| Crystal | Symmetry | Functional | Result |
|---|---|---|---|
| Fe3CoAs2 | P4mm | r2SCAN | density 7.56 g/cm³; energy above competing phases 128 meV/atom; cohesive energy 4.11 eV/atom; states at Fermi level 0.81 per eV per atom |
| tetragonal AgCuBr₂ | P4/nmm, No. 129 | r2SCAN+rVV10 | volume 23.6 Å³ per atom |